Formula; Symmetry; System; Method; Result; measured
ScGaHfO₅; No. 10; -; PET-MAD, harmonic, on a structure that the potential relaxed and DFT didn't; "upper-to-lower edge frequency ratio of the lowest phonon band gap (machine-learning potential, 1 if no gap) 1; zero-point energy from a machine-learned potential 68.7 meV per atom; harmonic lattice entropy at 298 K from ML force field phonons 147.2 J/(mol K)"; -
Sb₂Te₂S; No. 166; element: Sb; r²SCAN+rVV10, harmonic, at constant volume; CV(298 K) from r2SCAN harmonic phonons 121.5 J/(mol K); -
La₃Ni₂O₆; No. 139; -; r²SCAN+U; "isochoric heat capacity CV at T = 50 K 42 J/(mol K); isochoric heat capacity CV at T = 100 K 113 J/(mol K); isochoric heat capacity CV at T = 200 K 199 J/(mol K); isochoric heat capacity CV at T = 298 K 234 J/(mol K); isochoric heat capacity CV at T = 600 K 263 J/(mol K); isochoric heat capacity CV at T = 1000 K 271 J/(mol K)"; -
Co4Zn; I4/m; (100) surface, 8.3 Å film; PBEsol+DMFT; Sommerfeld coefficient γ 97.85 mJ/(mol K²); -
Pd₂PtGa; No. 127; -; r2SCAN; "formation energy relative to the convex hull 14 meV per atom; energy of cohesion 4.66 eV/atom; density of states at the Fermi level 0.63 per eV per atom; unrenormalised electronic heat capacity coefficient 5.96 mJ/(mol K²); mass density 13.41 g/cm3; formation energy per atom including spin-orbit coupling -0.470 eV/atom"; -
Ce₃ThPu₂P₆; No. 12; -; r2SCAN; "formation energy relative to the convex hull 9 meV per atom; energy of cohesion 5.41 eV/atom; density of states at the Fermi level 0.65 per eV per atom; unrenormalised electronic heat capacity coefficient 18.5 mJ/(mol K²); mass density 7.24 g/cm3; formation energy per atom including spin-orbit coupling -1.685 eV/atom"; -
Co₈Si; No. 139; -; PBEsol+DMFT; Sommerfeld coefficient γ 132.21 mJ/(mol K²); -
filled skutterudite CeFe₄Sb₁₂; -; -; r²SCAN+DMFT at 600 K with a fixed double counting and no 4f levels on trivalent Ce, paramagnetic; "DMFT gap in the paramagnetic phase 0.0 eV; instantaneous local moment from dynamical mean-field theory 1.646 μ_B; DMFT mass enhancement 1.46; DMFT persistent local moment 0.36 μ_B; coefficient of the T-linear electronic heat capacity per formula unit in DMFT 44.4 mJ/(mol K²)"; Sommerfeld coefficient 63.8 mJ/(mol K²) (filled skutterudite)
TiHfN₂; No. 166; at 8 GPa; PBEsol+DMFT; Sommerfeld coefficient γ 4.132 mJ/(mol K²); -
CsWF7; Pa-3; -; r2SCAN; "phonon entropy at 50 K 60.3 J/(mol K); phonon entropy at 100 K 118.8 J/(mol K); phonon entropy at 200 K 205.2 J/(mol K); phonon entropy at 298 K 271.8 J/(mol K); phonon entropy at 600 K 410.4 J/(mol K); phonon entropy at 1000 K 521.1 J/(mol K)"; -
AgIn₂NiSb₂; No. 22; -; PBEsol+DMFT; Sommerfeld coefficient γ 7.032 mJ/(mol K²); -
Pd₃Sn; No. 225; -; PBEsol+DMFT; Sommerfeld coefficient γ 3.404 mJ/(mol K²); -
Sc₅Rh₆Zn; No. 71; -; r2SCAN; "formation energy relative to the convex hull 5 meV per atom; energy of cohesion 5.52 eV/atom; density of states at the Fermi level 0.27 per eV per atom; unrenormalised electronic heat capacity coefficient 7.7 mJ/(mol K²); mass density 7.89 g/cm3"; -
Na₁₆Ba₆N; No. 229; -; r2SCAN; "formation energy relative to the convex hull 12 meV per atom; energy of cohesion 1.57 eV/atom; density of states at the Fermi level 0.74 per eV per atom; unrenormalised electronic heat capacity coefficient 40.0 mJ/(mol K²); mass density 2.08 g/cm3"; -
ZrRuIrSi₂; No. 119; on the lattice of ZrRuCoSi2; PBEsol+DMFT; Sommerfeld coefficient γ 5.065 mJ/(mol K²); -
FeNi₈; No. 139; -; r2SCAN; "phonon entropy at 50 K 8.1 J/(mol K); phonon entropy at 100 K 54.0 J/(mol K); phonon entropy at 200 K 158.4 J/(mol K); phonon entropy at 298 K 235.8 J/(mol K); phonon entropy at 600 K 385.2 J/(mol K); phonon entropy at 1000 K 498.6 J/(mol K)"; -